Simulation summary

compound & space group & case & lab value & theory & remark & result \\
\hline
V-Zn compound V₄Zn₅ & I4/mmm, #139 & - & - & r2SCAN & - & vibrational entropy at 50 K 20.7 J/(mol K); vibrational entropy at 100 K 81.9 J/(mol K); vibrational entropy at 200 K 197.1 J/(mol K); vibrational entropy at 298 K 278.1 J/(mol K); vibrational entropy at 600 K 429.3 J/(mol K); vibrational entropy at 1000 K 542.7 J/(mol K) \\
Pd-Ga-Sn compound Pd₄GaSn & Pnma, #62 & - & - & r2SCAN & - & hull distance 20 meV atom⁻¹; energy of cohesion 4.32 eV/atom; density of states at the Fermi energy 0.33 per eV per atom; bare Sommerfeld coefficient 4.62 mJ/(mol K²); theoretical density 10.6 g/cm^3; formation energy with SOC -0.561 eV/atom \\
rock-salt AgCl & Fm3̄m, #225 & - & heat capacity 50.8 J/(mol K) (face centered cubic) & r2SCAN & - & constant-volume heat capacity at 50 K 28.0 J/(mol K); constant-volume heat capacity at 100 K 41.2 J/(mol K); constant-volume heat capacity at 200 K 47.4 J/(mol K); constant-volume heat capacity at 298 K 48.8 J/(mol K); constant-volume heat capacity at 600 K 49.6 J/(mol K); constant-volume heat capacity at 1000 K 49.8 J/(mol K) \\
hafnium tantalum carbide (Hf₃TaC₄) & Pmmm, #47 & - & - & PET-OMAD-S (machine-learned potential) & - & lowest zone-center optical phonon frequency (negative if imaginary) 116.5 cm-1; isotropically averaged linear thermal expansion coefficient (TEC) at 300 K 5.940 ×10⁻⁶ K⁻¹; mode-averaged Grüneisen parameter at T = 300 K 1.709; isobaric heat capacity Cp at T = 300 K 151.44 J/(mol K); third-law entropy at 298.15 K 162.24 J/(mol K) \\
erbium rhenium silicide (Er₂Re₃Si₅) & P4/mnc, #128 & - & - & r2SCAN & 4f levels left out & hull distance 0.0 meV atom⁻¹; density of states at the Fermi energy 0.36 per eV per atom; bare Sommerfeld coefficient 8.6 mJ/(mol K²); theoretical density 10.53 g/cm^3; formation energy with SOC -0.617 eV/atom \\
scandium zirconium nitride (Sc₅ZrN₄) & C2/m, #12 & temperature: 300 & - & self-consistent phonons (a learned potential corrected by r2SCAN, on DFT's structure as the potential relaxed it when warm) & - & vibrational entropy at 300 K from SCPH with an r2SCAN-corrected machine-learning potential 182 J/(mol K); SCPH stabilisation temperature with a machine-learned force field corrected to the r2SCAN level 0.0 K; anharmonicity measure σ^A at 300 K without zero-point motion (SCPH, r2SCAN-corrected potential) 0.15 \\
magnesium copper gallium selenide (Mg₂CuGaSe₄) & I4̄2m, #121 & - & - & r2SCAN & - & lowest zone-center optical phonon frequency (negative if imaginary) 66.97 cm-1; isotropically averaged linear thermal expansion coefficient (TEC) at 300 K 7.173 ×10⁻⁶ K⁻¹; mode-averaged Grüneisen parameter at T = 300 K 0.778; isobaric heat capacity Cp at T = 300 K 186.96 J/(mol K); third-law entropy at 298.15 K 276.64 J/(mol K) \\
yttrium nickel silicide (Y₂NiSi) & Amm2, #38 & - & - & r2SCAN & - & hull distance 44 meV atom⁻¹; energy of cohesion 5.05 eV/atom; density of states at the Fermi energy 0.74 per eV per atom; bare Sommerfeld coefficient 7.00 mJ/(mol K²); theoretical density 5.14 g/cm^3 \\
ZrTi₂SiGe₅ & C2, #5 & - & - & PBEsol+DMFT & - & Sommerfeld constant 10.413 mJ/(mol K²) \\
Ti₂Hf₂CN₃ & P3̄m1, #164 & - & - & PBEsol+DMFT & - & Sommerfeld constant 5.976 mJ/(mol K²) \\
MoW₂Te₂Se₂S₂ & P3m1, #156 & - & - & r2SCAN+rVV10 & - & hull distance 70 meV atom⁻¹; energy of cohesion 4.92 eV/atom; density of states at the Fermi energy 0.03 per eV per atom; bare Sommerfeld coefficient 0.72 mJ/(mol K²); theoretical density 7.93 g/cm^3; formation energy with SOC -0.522 eV/atom \\
Mg2AgAu2 & P4/mbm & - & - & r2SCAN & - & hull distance 67 meV atom⁻¹; energy of cohesion 3.05 eV/atom; density of states at the Fermi energy 0.31 per eV per atom; bare Sommerfeld coefficient 3.65 mJ/(mol K²); theoretical density 9.92 g/cm^3; formation energy with SOC -0.431 eV/atom \\